Calculated properties

CaLa3Ag4 (space group P4/mmm)
functional: r2SCAN
absorption cross section per particle volume (C_abs/V) for a small sphere immersed in water, 400 to 700 nm: 30 μm²/μm³
absorption cross section per particle volume (C_abs/V) for a small sphere immersed in water, 700 to 1350 nm: 7.9 μm²/μm³